DFT results

At the LAK level, FeCo7 [Fm-3m] shows a total spin moment of 15.43 μB per formula unit.
At the r2SCAN level, Sm4SnS2 [Cmcm] (remark: 4f moments left out; the magnetic order is undecided) shows a total spin moment of 0.74 μB per formula unit.
According to r2SCAN, Ag3Ca2Pb [P6/mmm] has a total spin moment of 0.00 μB per formula unit.
At the LDA level, CoGeNi [P3m1] shows a total spin moment of 0.00 μB per formula unit.
According to r2SCAN, AgAl2CuTe4 [I-4] has a total spin moment of 0.00 μB per formula unit.
At the r2SCAN level, Al2B2Li [R-3m] shows a total spin moment of 0.00 μB per formula unit.
At the r2SCAN+rVV10 level, CaSe3Zr [Cmcm] shows a total spin moment of 0.00 μB per formula unit.
At the mBEEF level, Ce2CuRuSi2 [P-4m2] (remark: another spin order may be lower) shows a total spin moment of 2.95 μB per formula unit.
At the r2SCANh level, Al2BeO4 [Pnma] shows a total spin moment of 0.00 μB per formula unit.
At the r2SCAN+rVV10 level, NaLiS [P63/mmc] shows a total spin moment of 0.00 μB per formula unit.
At the r2SCAN+rVV10 level, AlCu2InTe4 [I-4] shows a total spin moment of 0.00 μB per formula unit.
According to HSE03, rhombohedral LiNiO2 (remark: another spin order may be lower) has a total spin moment of 1.0 μB per formula unit.
At the r2SCAN level, IrNi3Ti4 [R-3m] shows a total spin moment of 0.00 μB per formula unit.
At the WC level, Fe2Ni3Pt3 [Pmmm] shows a total spin moment of 9.52 μB per formula unit.
At the r2SCAN+rVV10 level, LiNbO3-type MgTiO3 [R3c] shows a total spin moment of 0.00 μB per formula unit.
At the PBEsol level, Mn2S2Tl [I4/mmm] (remark: another spin order may be lower) shows a total spin moment of 1.35 μB per formula unit.
At the r2SCAN level, GaRhY [Pnma] shows a total spin moment of 0.00 μB per formula unit.
At the r2SCAN level, Bi2CoFeO8 [Cmmm] (remark: another spin order may be lower) shows a total spin moment of 4.66 μB per formula unit.
According to PBEsol, Hf3O8V [P-4m2] (remark: another spin order may be lower) has a total spin moment of 1.00 μB per formula unit.
At the r2SCAN+U+rVV10 level, H4Ni3O5 [P-3m1] (remark: the magnetic order is undecided) shows a total spin moment of 0.00 μB per formula unit.
At the r2SCAN level, Fe4GeSi [P4/nmm] (remark: the magnetic order is undecided) shows a total spin moment of 9.19 μB per formula unit.
According to r2SCAN, Be2PdO3 [P42/mmc] has a total spin moment of 0.00 μB per formula unit.
According to r2SCAN+U, CrO6V4 [P1] has a total spin moment of 0.00 μB per formula unit.
According to r2SCAN, CuLaRh [Pnma] has a total spin moment of 0.00 μB per formula unit.
According to r2SCAN, SiAs2O7 [P63/m] has a total spin moment of 0.00 μB per formula unit.
According to r2SCAN, PSi [P4/m] has a total spin moment of 0.00 μB per formula unit.
According to r2SCAN, Nb3Ga2 [P4/mbm] has a total spin moment of 0.00 μB per formula unit.
According to r2SCAN, Mg3Be2(CN2)5 [C2/m] has a total spin moment of 0.00 μB per formula unit.
According to r2SCAN, SnTbTe [P4/nmm] (remark: 4f moments left out) has a total spin moment of 0.00 μB per formula unit.
According to r2SCAN, Sr2NiH4 [C2/m] has a total spin moment of 0.00 μB per formula unit.
According to r2SCAN+rVV10, CsIr4Ga2Ge2 [I4/mmm] has a total spin moment of 0.00 μB per formula unit.
According to vdW-DF2, CaMnO6SeSr [I-4] (remark: not the ground state) has a total spin moment of 3.0 μB per formula unit.